Calculations on EuSe2 (europium diselenide) (space group #70) with r²SCAN+rVV10 yield a total spin moment of 6.67 μB/formula unit.
Calculations on Ba3ZnO4 (space group #26) with r²SCAN yield a total spin moment of 0.00 μB/formula unit.
With r²SCAN+rVV10, we obtain for ScWO3(OH)3 (space group P63) a total spin moment of 0.00 μB/formula unit.
With r²SCAN+rVV10, we obtain for GaAlP2 (space group I-42d) a total spin moment of 0.00 μB/formula unit.
With AM05, we obtain for Cu2CrGaO4 (space group #12) a total spin moment of 0.00 μB/formula unit.
Calculations on PtNi7 (space group #187) with r²SCAN (remark: another spin order may be lower) yield a total spin moment of 5.46 μB/formula unit.
With LDA, we obtain for La2FeCoO6 (space group R-3) a total spin moment of 4.99 μB/formula unit.
Calculations on Li2Ni2Mo3O12 (space group C2/c) with r²SCAN+U yield a total spin moment of 0.00 μB/formula unit.